At the r²SCAN level, AgFe (space group P4/mmm, No. 123) shows a modulus of rigidity of 47 GPa and an elastic modulus of 125 GPa.

According to r²SCAN, S₆ScY₃ (space group R3̄, No. 148) (evaluated at temperature T = 300 K) has a 50% thermal conductivity accumulation frequency of 45 cm^-1 and a 90% thermal conductivity accumulation frequency of 110 cm^-1.

At the PBEsol+DMFT level, AlPd₂Zr (space group P6₃/mmc, No. 194) shows a highest long-lived on-site d-electron moment in the paramagnetic (PM) phase of 0.000 μB, a maximum instantaneous local moment of a d shell of 0.776 μB and a quasiparticle mass enhancement 1/Z of 1.006.

At the HSE06 with spin–orbit coupling level, As₂Mg (space group I4₁22, No. 98) shows a σ_aa/τ at zero doping and T = 900 K of 0.00029 ×10¹⁸ per Ω m s and an intrinsic electrical conductivity in the c direction divided by the relaxation time at 900 K of 0.00050 ×10¹⁸ per Ω m s.

According to HSE06 with spin–orbit coupling, electrons in SrTiGe2O7 (space group C2) (remark: The electrons are so heavy that they may hop rather than move in bands, which the calculation assumes) has an absolute Seebeck coefficient S(T = 600 K) at doping level N = 1e+18 cm⁻³ of -798 uV/K, an absolute Seebeck coefficient S(T = 600 K) at doping level N = 1e+19 cm⁻³ of -599 uV/K, an absolute Seebeck coefficient S(T = 600 K) at doping level N = 1e+20 cm⁻³ of -401 uV/K and an absolute Seebeck coefficient S(T = 600 K) at doping level N = 1e+21 cm⁻³ of -200 uV/K.

According to r²SCAN, Al₃CrZr₂ (space group P6₃/mmc, No. 194) has an ε_1 at 633 nm of -0.16 and an imaginary part of the relative permittivity at 633 nm of 24.

According to GW (G₀W₀@HSE06), SnSi2 (space group C2/m) has a calculated smallest direct gap of 1.166 eV.

According to r2SCAN with HSE06 band edges, tungsten-site niobium (Nb_W) in BO₉Tb₃W (space group P6₃, No. 173) (remark: further charges may be stable) has a ZPL of the conduction-band-to-defect transition (initial charge state 0) of 3.83 eV, a relaxation energy E_rel (electron capture, initial charge 0) of 1.25 eV, an average phonon energy ⟨ħω⟩ for electron trapping at a defect of charge 0 of 55 meV, a lower bound to the Huang-Rhys S factor for electron capture at a centre in charge state 0 of 22.8, a classical barrier height E_b for radiationless electron capture at defect charge 0 of 1.34 eV and a PL band maximum ħω_max for radiative capture of a CBM electron in charge state 0 of 2.59 eV.

At the LDA level, V2MoTe6 (space group C2/m) (-1.5% uniaxial strain along [010]) (remark: doubtful) shows a density of electronic states g(E) within roughly 0.2 eV on either side of the Fermi level of 0.480 states/eV per atom.

At the GGA-PBEsol level, B₂HfTa (space group Amm2, No. 38) shows a formation energy per atom of -0.8 eV/atom.

At the a fit to the RPA's screening (on r2SCAN's bands) level, spinel tin(IV) nitride (space group Fd3̄m, No. 227) shows an inverse screening length μ of 1.39 Å⁻¹.

According to r²SCAN, ordered Hf₀.₅Zr₁.₅S₃ (space group C2/m, No. 12) has an imaginary part of the dielectric constant due to interband transitions at 0.5 eV of 5.1, an imaginary part of the dielectric constant due to interband transitions at 0.75 eV of 8.2, an imaginary part of the dielectric constant due to interband transitions at 1 eV of 17, an imaginary part of the dielectric constant due to interband transitions at 1.25 eV of 15, an imaginary part of the dielectric constant due to interband transitions at 1.5 eV of 14 and an imaginary part of the dielectric constant due to interband transitions at 2 eV of 5.5.

At the r²SCAN level, BLa₃O₉W (space group P6₃, No. 173) shows an elastic stiffness constant C11 of 172 GPa, an elastic stiffness constant C12 of 62.7 GPa, an elastic stiffness constant C13 of 28.6 GPa, an elastic stiffness constant C33 of 101 GPa and an elastic stiffness constant C44 of 46.4 GPa.

At the r2SCAN+U level, F₂Mn₃O₄ (space group C2/m, No. 12) shows an elastic stiffness constant C44 of 87.3 GPa, an elastic stiffness constant C55 of 84.1 GPa, an elastic stiffness constant C66 of 26.0 GPa, an elastic stiffness constant C15 of 6.4 GPa, an elastic stiffness constant C25 of 3.3 GPa and an elastic stiffness constant C35 of 0.9 GPa.

According to r²SCAN, Ca₂NbO₆Y (space group P2₁/c, No. 14) has a bulk modulus of 151 GPa.

At the HSE06 with spin–orbit coupling level, valence-band holes in InSr (space group Fdd2, No. 43) shows an absolute Seebeck coefficient S(T = 600 K) at doping level N = 1e+18 cm⁻³ of -65 uV/K, an absolute Seebeck coefficient S(T = 600 K) at doping level N = 1e+19 cm⁻³ of -63 uV/K, an absolute Seebeck coefficient S(T = 600 K) at doping level N = 1e+20 cm⁻³ of -46 uV/K and an absolute Seebeck coefficient S(T = 600 K) at doping level N = 1e+21 cm⁻³ of 67 uV/K.